{"compound": "Tl2Ag2F7", "space_group": "Cmmm", "method": "DFT (r2SCAN)", "unit cell volume (22 atoms) [Å³]": 335.3, "volume per atom [Å³]": 15.24}
{"compound": "Li₃P₁₁", "space_group": "No. 8", "method": "rev-vdW-DF2", "unit cell volume [Å³]": 570.1, "number of atoms in the cell": 28}
{"compound": "CoMoRu", "space_group": "No. 194", "method": "DFT (r2SCAN)", "unit cell volume (Z = 2) [Å³]": 78.13}
{"compound": "AlAs₄Ga₂In", "space_group": "No. 38", "method": "hybrid DFT (HSE06)", "unit cell volume [Å³]": 388.4, "number of formula units Z": 2}
{"compound": "B₁₀CaEu₂O₁₉", "space_group": "No. 5", "method": "DFT (r2SCAN)", "unit cell volume [Å³]": 639.4, "number of atoms in the cell": 64}
{"compound": "Bi₄Pr₅Te", "space_group": "No. 87", "method": "DFT (r2SCAN)", "unit cell volume [Å³]": 696.8, "number of formula units Z": 2}
{"compound": "CdSnMg2O4", "space_group": "Pmm2", "method": "DFT (PBEsol)", "unit cell volume (Z = 1) [Å³]": 133.2}
{"compound": "SrGeSeS", "space_group": "P21/c", "method": "r²SCAN+rVV10", "unit cell volume (16 atoms) [Å³]": 408.3}
{"compound": "CoNi₂Pd₃Ti₆", "space_group": "No. 65", "method": "DFT (r2SCAN)", "unit cell volume (Z = 2) [Å³]": 340.9}
{"compound": "Ga3BP4", "space_group": "Cm", "method": "DFT (PBEsol)", "unit cell volume [Å³]": 283.7, "number of formula units Z": 2}
{"compound": "Ag₂Cl₆MgSn", "space_group": "No. 146", "method": "DFT (PBEsol)", "unit cell volume (hexagonal axes) [Å³]": 713.8, "number of formula units Z": 3}
{"compound": "Mn2FePtNi12", "space_group": "Pmmm", "method": "PET-OMat-S (machine-learned potential)", "unit cell volume (16 atoms) [Å³]": 183.0}
{"compound": "GeSb₂Se₄", "space_group": "No. 166", "method": "DFT-LDA", "unit cell volume (hexagonal axes, Z = 3) [Å³]": 487.6, "volume per atom [Å³]": 23.22}
{"compound": "Be2TeSe", "space_group": "P-4m2", "method": "HSE06+D3", "unit cell volume [Å³]": 75.00, "number of atoms in the cell": 4}
{"compound": "CoSbY", "space_group": "No. 62", "method": "DFT (r2SCAN)", "unit cell volume [Å³]": 242.8, "number of atoms in the cell": 12}
{"compound": "C₁₀H₁₂Cu₂N₁₀O₂", "space_group": "No. 14", "method": "r²SCAN+rVV10", "unit cell volume (72 atoms) [Å³]": 702.7}
{"compound": "SiTaV", "space_group": "No. 156", "method": "DFT (r2SCAN)", "unit cell volume (3 atoms) [Å³]": 47.50}
{"compound": "perovskite LaO₃Sc", "method": "DFT (PBE)", "unit cell volume (Z = 4) [Å³]": 270.8}
{"compound": "Cl₁₂Cs₄GeTi", "space_group": "No. 166", "method": "DFT (PBE)", "unit cell volume (hexagonal axes, 54 atoms) [Å³]": 1786}
{"compound": "F₆NaScV", "space_group": "No. 102", "method": "r²SCAN+U", "unit cell volume [Å³]": 236.2, "number of formula units Z": 2}
{"compound": "Sb3B5N8", "space_group": "Pmm2", "method": "rev-vdW-DF2", "unit cell volume (16 atoms) [Å³]": 211.3}
{"compound": "GeMgO₃ ilmenite", "method": "MACE-MPA-0 (machine-learned potential)", "unit cell volume (hexagonal axes, 30 atoms) [Å³]": 302.5}
{"compound": "ScNbS4", "space_group": "P2/c", "method": "MACE-MPA-0+D3(BJ) (machine-learned potential)", "unit cell volume [Å³]": 240.0, "number of formula units Z": 2}
{"compound": "BBe", "space_group": "No. 129", "method": "DFT (r2SCAN)", "unit cell volume [Å³]": 31.64, "number of atoms in the cell": 4, "volume per atom [Å³]": 7.910}
{"compound": "HfV", "space_group": "No. 221", "method": "SCAN", "remark": "not the ground state; doubtful", "unit cell volume (Z = 1) [Å³]": 36.89}
{"compound": "Al₄AsP₃", "space_group": "No. 6", "method": "DFT (r2SCAN)", "unit cell volume [Å³]": 168.5, "number of formula units Z": 1}
{"compound": "CdIn₄P₄S", "space_group": "No. 160", "method": "DFT (r2SCAN)", "unit cell volume (hexagonal axes, 30 atoms) [Å³]": 771.3}
{"compound": "Bi₂Pd", "space_group": "No. 157", "method": "DFT (PBEsol)", "unit cell volume (Z = 3) [Å³]": 225.5}
{"compound": "F₃KOV", "space_group": "No. 12", "method": "r²SCAN+U", "unit cell volume [Å³]": 710.4, "number of atoms in the cell": 48}
{"compound": "Fe₂Mg₂Y", "space_group": "No. 139", "method": "hybrid DFT (HSE06)", "remark": "doubtful", "unit cell volume [Å³]": 213.8, "number of atoms in the cell": 10}
{"compound": "PtCuAl4", "space_group": "R-3m", "method": "DFT (PBEsol)", "unit cell volume (hexagonal axes) [Å³]": 296.9, "number of atoms in the cell": 18}
{"compound": "F₄O₂Rb₂W", "space_group": "No. 12", "method": "r²SCAN0+SOC", "unit cell volume [Å³]": 297.6, "number of atoms in the cell": 18}